{"formula": "Lu4HfGe2O12", "sg": "Pmmn", "xc": "r2SCAN", "lattice thermal conductivity along a at 300 K by the Boltzmann equation in r2SCAN [W/(m K)]": 11.85, "lattice thermal conductivity along b at 300 K by the Boltzmann equation in r2SCAN [W/(m K)]": 14.15, "lattice thermal conductivity along c at 300 K by the Boltzmann equation in r2SCAN [W/(m K)]": 12.49, "free path beyond which half of the heat is carried at 300 K by the Boltzmann equation in r2SCAN [nm]": 94.3, "mean lattice thermal conductivity with one isotope of each element at 300 K by the Boltzmann equation in r2SCAN [W/(m K)]": 13.08, "share of the heat-carrying phonons' scattering that is by four-phonon collisions at 300 K by the Boltzmann equation in r2SCAN [%]": 2.9}